First-principles data

Calculations on Al₄PAs₂Sb [P4̄m2] with optB88-vdW yield a unit cell volume (8 atoms) of 194.2 Å³. Calculations on HgAg₂I₄ [I4̄2m] with vdW-DF3-opt2 yield a unit cell volume of 509.0 Å³ and a number of formula units Z of 2. Calculations on V₄W₃Cr [P4/mmm] with DFT-PBEsol yield a unit cell volume (Z = 1) of 109.2 Å³. Calculations on CsCl-type YAu with DFT-PBEsol yield a unit cell volume of 44.75 Å³ and a number of atoms in the cell of 2. With DFT-r2SCAN, we obtain for FeAg₂₄Sn₇ [Imm2] a unit cell volume of 1185 Å³ and a number of atoms in the cell of 64. With DFT (LDA), we obtain for CuZn₇C₂ [P4/mmm] a unit cell volume of 129.3 Å³ and a number of formula units Z of 1. Calculations on CeIrGa [Pnma] with DFT-r2SCAN yield a unit cell volume of 233.8 Å³ and a number of formula units Z of 4. With HISS+SOC, we obtain for SrAg₂Se₂ [P3̄m1] a unit cell volume (5 atoms) of 124.6 Å³. With optB88-vdW, we obtain for HfSSe [P3m1] a unit cell volume of 71.96 Å³ and a number of formula units Z of 1. With r2SCAN+rVV10, we obtain for Co3Ni13 [Amm2] a unit cell volume (Z = 2) of 334.1 Å³. Calculations on Ba₂UO₂(PO₄)₂ [C2/m] with DFT-r2SCAN yield a unit cell volume of 470.4 Å³ and a number of formula units Z of 2. With DFT-r2SCAN, we obtain for Cu₆WSiS₈ [P6₃mc] a unit cell volume of 591.7 Å³ and a number of atoms in the cell of 32.